V2BaH6 (Fd-3m) | DFT (r2SCAN) | maximum local moment m_max 1.62 μB | net magnetization 0.00 T | min(E_non-FM) − EFM -318.1 meV per magnetic atom